First-principles data

Ir<sub>5</sub>CoNi<sub>2</sub> (I4/mmm) was studied in LDA, where its DOS near E<sub>F</sub> (about ±0.2 eV) equals 1.714 states/eV per atom, its spin polarisation near the Fermi level equals -6.89 % and its largest local spin magnetic moment μ<sub>spin</sub> equals 1.147 Bohr magnetons.
The (113) surface of Zn2Ge5N8 (P-42m) was studied in r²SCAN (remark: may be polar), where its surface energy per unit area equals 1.83 J m-2.
A substitutionally disordered alloy of Hf<sub>x</sub>Sc<sub>1−x</sub>Ge<sub>2</sub> (x = 0.75) (Cmcm) was studied in r²SCAN, where its E<sub>f</sub> equals -0.52 eV atom⁻¹.
Within r²SCAN, amorphous Fe68B27Ga5 (remark: a learned potential made the glass) is found to have a mass per unit volume of 7.232 g/cm³, an average coordination number Z of 11.93, a mean bond distance of 2.437 Å and a per-atom formation energy of -0.018 eV atom⁻¹.
monoclinic scandium oxyfluoride (temperature: 300, grain: 20, mass of: Sc, mass: 91.2) was studied in Boltzmann equation in the hybrid HSE06, with Sc's mass set to 91.2, where its proportion of lattice thermal conductivity due to interband phonon tunnelling at 300 K (Boltzmann transport, HSE06, modified mass for one element) equals 7.34 %, its 4ph share of the total scattering rate of heat-carrying phonons at 300 K (HSE06 phonon BTE, mass substitution on one element) equals 5.7 %, its κ<sub>L</sub>-weighted median phonon MFP at 300 K (HSE06 BTE, one element's atomic mass modified) equals 13.2 nm, its lattice thermal conductivity along the a axis at 300 K from the Boltzmann transport equation using HSE06, with the mass of one element altered equals 5.00 W/(m K), its BTE-calculated LTC along the b axis at 300 K using the HSE06 hybrid functional with one element assigned a different mass equals 6.63 W/(m K) and its c-axis lattice thermal conductivity κ<sub>l</sub> at T = 300 K from Boltzmann transport with the HSE06 hybrid functional and a modified mass for one element equals 7.96 W/(m K).
Within GGA-PBEsol, MoSiC<sub>2</sub> (P6<sub>3</sub>mc) is found to have a minimum optical phonon frequency ω<sub>min</sub> at the Γ point (imaginary modes negative) of 76.28 cm-1.
Within r2SCAN+rVV10, the 119Sn Mössbauer spectrum of Na<sub>2</sub>USnTe<sub>4</sub> (P2/m) is found to have a chemical isomer shift of tin relative to SnO<sub>2</sub> or CaSnO<sub>3</sub> of 3.67 mm/s, a Mössbauer quadrupole splitting of tin of -0.19 mm/s, an electric field gradient V<sub>zz</sub> at Sn of 2.25 ×10²¹ V/m² and an EFG asymmetry parameter η at the Sn site of 0.33.
Sb on Se's site in ScSbSe3 (R3m) (site 3a at 0 0 0.82) was studied in HSE, where its acceptor ionization energy (0/−1) equals 0.01 eV and its (0/−1) charge transition level below the CBM equals 1.23 eV.